Computed values

DFT-HSE06 predicts that SrBiO₃ (space group R3̄) has a calculated smallest direct band-gap energy E_g,dir of 2.09 eV, a bandgap calculated with spin–orbit coupling (SOC) of 1.22 eV and a calculated smallest direct gap including spin–orbit coupling (SOC) of 2.02 eV. DFT-HSE06 gives SrAg₂RuF₈ (space group P2/m) a calculated smallest direct band-gap energy E_g,dir of 2.26 eV. DFT-HSE06 gives SrRhF5 (space group P21/c) a calculated smallest direct band-gap energy E_g,dir of 3.81 eV and a bandgap calculated with spin–orbit coupling (SOC) of 3.75 eV. DFT-HSE06 predicts that C20H13BrO5 (space group P-1) has a calculated smallest direct band-gap energy E_g,dir of 2.28 eV and a bandgap calculated with spin–orbit coupling (SOC) of 2.21 eV.